Calculated properties

* C16H12BrClO2S (P-1): r2SCAN+rVV10 formation energy -0.09 eV/atom
* BaGdO (I4/mmm, no. 139): r2SCAN meta-GGA formation energy -2.00 eV/atom
* BiCa2Sb2 (Immm, no. 71): DFT-LDA formation energy -0.77 eV/atom
* Co2GeLaSiZr (P2/c, no. 13), 2 + 2 superlattice: MACE-MPA-0 (machine-learned potential) formation energy -0.67 eV/atom
* Br5CdInMn (C2/c, no. 15): r2SCAN+U+rVV10 formation energy -0.98 eV/atom
* AuGaTe2 (I-42d, no. 122): r2SCAN+rVV10 formation energy -0.22 eV/atom
* ordered GaAs0.875P0.125 (F-43m, no. 216): HSE06 hybrid DFT formation energy -0.46 eV/atom
* HfN3Ti2 (P-3m1, no. 164): r2SCAN meta-GGA formation energy -1.90 eV/atom
* Ba3SrAu4 (Im-3m): r2SCAN meta-GGA formation energy -0.76 eV/atom
* Br6KNp (C2/m, no. 12): r2SCAN+rVV10 formation energy -1.48 eV/atom
* cattierite (CoS2): RPBE formation energy -0.22 eV/atom; vs experiment: formation enthalpy -140.2 kJ/mol (cattierite, 298 K)
* ordered Hf0.5Zr0.5IrSb (P-42m, no. 111): r2SCAN meta-GGA formation energy -0.78 eV/atom
* BiGe2SbTe5 (Cm, no. 8): rev-vdW-DF2 formation energy -0.10 eV/atom
* BrN3Pr4 (P63/mmc, no. 194): r2SCAN meta-GGA formation energy -1.56 eV/atom
* HfNiPtZn (I-4m2, no. 119): r2SCAN meta-GGA formation energy -0.69 eV/atom
* Bi4Pd3PtSr2 (P-4m2, no. 115): r2SCAN+rVV10 formation energy -0.62 eV/atom
* ordered BeZn0.5Hg2.5S4 (C2, no. 5): HSE06 hybrid DFT formation energy -0.51 eV/atom
* Co3PtSi8Ti2W2 (C2/m, no. 12): DFT (PBEsol) formation energy -0.44 eV/atom
* ordered VW0.5Mo1.5 (Cmmm, no. 65): r2SCAN meta-GGA formation energy -0.10 eV/atom
* CrAl8 (I4/mmm): HSE06 hybrid DFT (remark: doubtful) formation energy -0.02 eV/atom
* Ag7Al2Ca3 (R-3m, no. 166): r2SCAN meta-GGA formation energy -0.25 eV/atom
* CsBi2CuBr8 (P-1): r2SCAN+rVV10 formation energy -0.89 eV/atom
* Cr4NiGaC2 (P-6m2): RPA@r2SCAN formation energy -0.05 eV/atom
* Cu2InS3 (Cc): r2SCAN meta-GGA formation energy -0.53 eV/atom
* AuBiCa2 (Fm-3m, no. 225): r2SCAN+rVV10 formation energy -0.92 eV/atom
* HfMoTa2 (P4/mmm, no. 123): DFT (PBEsol) formation energy -0.03 eV/atom
* EuGeK2Se5 (P21/c, no. 14): r2SCAN+rVV10 formation energy -1.21 eV/atom
* KBr2Cl (R-3m): HSE06 hybrid DFT formation energy -0.94 eV/atom
* Ni6SbZn (P-6m2, no. 187): r2SCAN meta-GGA formation energy -0.10 eV/atom
* Pt2RhTi3 (P4/mmm, no. 123): r2SCAN meta-GGA formation energy -0.91 eV/atom
* GeMgNa2Te4 (C2, no. 5): r2SCAN+rVV10 formation energy -0.70 eV/atom
* CGaNSi (P3m1, no. 156), no spin: r2SCAN meta-GGA formation energy -0.47 eV/atom